compound & space group & method & result \\
\hline
Al2 As2 Ba1 & P2$_{1}$/c & r2SCAN and r2SCAN+rVV10 & static relative permittivity 17.2 \\
Ge6 Ho1 Mn6 & P6/mmm & r²SCAN & Drude plasma frequency 2.05 eV; root mean square (RMS) electron velocity on the Fermi surface 3.22 ×10⁵ m/s; bulk resistivity × electron mean free path 39.2 ×10⁻¹⁶ Ω m²; ω$_{p}$,min 1.25 eV; largest principal value of ω$_{p}$ 2.35 eV; ρλ along the most favorable axis 30.4 ×10⁻¹⁶ Ω m² \\